Boltzmann equation in r2SCAN run on MgTa4O11 (space group C2), temperature: 300 finished: mean κ_lat at T = 300 K obtained by solving the phonon Boltzmann equation with r2SCAN force constants = 3.91 W/(m·K), mean fractional phonon linewidth at T = 300 K from r²SCAN Boltzmann transport calculations = 2.24 %, relative coherence contribution to the lattice thermal conductivity at 300 K (BTE, r2SCAN) = 17.32 %
r2SCAN+rVV10 with HSE06 band edges run on ZrSe3 (space group P21/m), F on Se's site, site 2e at 0.74 0.25 0.45, in the growth that favours it most (remark: further charges may be stable) finished: formation energy (EF = Eg/2) = 1.28 eV
r2SCAN run on In3PuS6 (space group P2_1/m) finished: volume = 22.1 Å³/atom
r2SCAN+rVV10 run on A15 Nb3Au(100) grown on cubic PbTe(100) finished: d_min (film–substrate) = 2.77 Å, dipole potential step across the interface = 0.429 eV
r2SCAN run on Co2Pd3 (space group R-3m) finished: ΔHf = 0.05 eV atom⁻¹
r2SCAN run on Al2TaC3 (space group P-3m1) finished: bulk modulus K = 232 GPa
r2SCAN run on CoSbSe (space group Pmn2_1) finished: abs(CQ) for Sb = 472 MHz, highest pure quadrupole resonance frequency of antimony = 141 MHz, principal component of the electric field gradient at the selenium site = 12.0 ×10²¹ V/m², asymmetry parameter of the electric field gradient at Se = 0.99
r2SCAN run on Fe4Ni3 (space group I4/mmm) finished: maximum on-site magnetic moment = 2.94 μ_B, Js = 1.96 T, spin polarization ratio at the Fermi energy (absolute value) = 56 %, ferromagnetic stabilization energy relative to the lowest competing magnetic order = 33 meV per magnetic atom
r2SCAN run on MgCu2-type BaPt2 finished: electron–phonon coupling constant λ = 0.34, partial λ of the lowest three phonon branches relative to λ_tot = 33 %, superconducting transition temperature = 0.00 K, Tc (anisotropic) = 0.24 K, Sommerfeld constant γ including the electron-phonon factor (1 + λ) = 4.1 mJ/(K² mol of formula units), density of states at the Fermi level for both spins = 0.43 per eV per atom
r2SCAN run on (110) Ba2Cu3VS6 surface (space group C2/c), S termination above S and Ba, from the bulk band edges finished: E_vac − E_CBM = 4.06 eV
r2SCAN+rVV10 run on SmAl3Br12 (space group P3_121) finished: modulus of rigidity = 5 GPa, Young's modulus (Y) = 13 GPa
r2SCAN+rVV10 run on orthorhombic Ir2Si(001) grown on tetragonal AgGaS2(110) finished: d_min (film–substrate) = 2.15 Å, dipole potential step across the interface = 0.02 eV
r2SCAN run on GdCo3Ga2 (space group P6/mmm) finished: principal component of the electric field gradient at the gallium site = -9.75 ×10²¹ V/m², asymmetry parameter of the electric field gradient at Ga = 0.72, abs(CQ) for Ga = 40.3 MHz, highest pure quadrupole resonance frequency of gallium = 21.8 MHz
r2SCAN run on Sr2Al2SiO7 (space group P2_1), absolute temperature 600 K finished: frequency at which the normalised accumulated lattice thermal conductivity for 100 nm crystallites reaches 50% = 68 cm⁻¹, frequency at which the normalised accumulated lattice thermal conductivity for 100 nm crystallites reaches 90% = 392 cm⁻¹
r2SCAN+rVV10 run on Cs2GeSe4 (space group C2/m) finished: u_rms(Cs) along a at 298 K = 0.166 Å, b-axis RMS displacement of Cs at 298 K = 0.181 Å, u_rms of Cs along c at 298 K = 0.157 Å, u_rms(Ge) along a at 298 K = 0.131 Å, b-axis RMS displacement of Ge at 298 K = 0.151 Å, u_rms of Ge along c at 298 K = 0.134 Å
r2SCAN + SOC run on BaAl(BO3)F2 (space group P-62c), holes (remark: The holes are so heavy that they may hop rather than move in bands, which the calculation assumes) finished: thermoelectric power at 600 K and a carrier density of 1e+18 cm⁻³ = 846 uV/K, thermoelectric power at 600 K and a carrier density of 1e+19 cm⁻³ = 647 uV/K, thermoelectric power at 600 K and a carrier density of 1e+20 cm⁻³ = 448 uV/K, thermoelectric power at 600 K and a carrier density of 1e+21 cm⁻³ = 248 uV/K
r2SCAN run on TaRhIrPt (space group Pmmm) finished: wavelength of the reflectance dip = 740 nm, reflectance at the dip minimum = 50 %
r2SCAN run on NiCu (space group C2/m) finished: ρλ figure of merit along the worst transport axis = 13.1 ×10⁻¹⁶ Ω m²
r2SCAN+rVV10 run on CaPb2Sn3Se6 (space group C2/m) finished: ΔHf = -0.81 eV atom⁻¹
r2SCAN+rVV10 run on TlAlTe2 (space group I4/mcm) finished: in-plane (ab) electron effective mass = 0.40 mₑ, electron effective mass along [001] = 0.42 mₑ
r2SCAN run on Sr2MnReN4 (space group Pmmn) finished: principal component of the electric field gradient at the strontium site = 6.69 ×10²¹ V/m², asymmetry parameter of the electric field gradient at Sr = 0.91, abs(CQ) for Sr = 49.3 MHz, highest pure quadrupole resonance frequency of strontium = 7.64 MHz, principal component of the electric field gradient at the manganese site = -1.21 ×10²¹ V/m², asymmetry parameter of the electric field gradient at Mn = 0.78
r2SCAN run on V2MnCoIr2Al2 (space group P-4m2) finished: optical absorption per unit volume of a small spherical particle in water between 400 and 700 nm = 9.4 μm²/μm³, optical absorption per unit volume of a small spherical particle in water between 700 and 1350 nm = 5.7 μm²/μm³
CHGNet 0.3.0 (machine-learned potential) run on ordered GaSb0.75P0.25 (space group P-43m), uniaxial strain ∥ [111]: -4.5% finished: minimum optical phonon frequency ω_min at the Γ point (imaginary modes negative) = 56.33 cm⁻¹
r2SCAN+rVV10 run on Ag(110)–1L-PtSe2 interface finished: Wad (unrelaxed) = 0.900 J/m2, vertical separation dz at the interface = 2.40 Å, WF of the contact = 4.17 eV, E_vac(with sheet) − E_vac(without sheet) = 0.582 eV
r2SCAN run on Ir5Tl (space group Cmmm), using the Pt5Tl cell parameters finished: minimum optical phonon frequency ω_min at the Γ point (imaginary modes negative) = 45.76 cm⁻¹
r2SCAN run on (100) EuCuGa3 surface (space group I4mm), slab thickness = 6.3 Å (remark: not the ground state; doubtful) finished: electronic DOS in a window of about ±0.2 eV centered on the Fermi energy = 0.704 states/eV per atom
r2SCAN+rVV10 run on cubic Rb3AuO(110) grown on cubic AlP(110) finished: separation work = 0.420 J/m2, d_min (film–substrate) = 3.52 Å
r2SCAN with HSE06 band edges run on monoclinic barium magnesium disilicate, Al substitutional on Mg, under the most favorable growth conditions for the defect finished: E_form at the VBM (q = +1) = -4.35 eV, E_form at the VBM (q = 0) = 1.35 eV, E_form at the VBM (q = -1) = 7.26 eV
WC run on AgNi2VS4 (space group P-42m), (001) plane strained biaxially by +2% (remark: doubtful: the average over energy may be far from the value at the Fermi level itself, and can even change the other way) finished: electronic DOS in a window of about ±0.2 eV centered on the Fermi energy = 0.751 states/eV per atom
r2SCAN run on Li4Zn2SnGe (space group P-4m2) finished: volume = 15.6 Å³/atom
r2SCAN run on TiFeP (space group Pnma), dilute Ge dopant (remark: it replaces P; with a chemical potential of -2.33 eV for the replaced atom) finished: heat of solution ΔH_sol from the pure element = -0.82 eV
r2SCAN run on MoNiSi (space group P2_1/m) finished: 4d orbital population per Mo atom (occupied states) = 5.5, mean energy of the filled molybdenum 4d states measured from the Fermi level = -2.91 eV, 3d orbital population per Ni atom (occupied states) = 8.8, mean energy of the filled nickel 3d states measured from the Fermi level = -2.66 eV, 3p orbital population per Si atom (occupied states) = 2.9, mean energy of the filled silicon 3p states measured from the Fermi level = -4.52 eV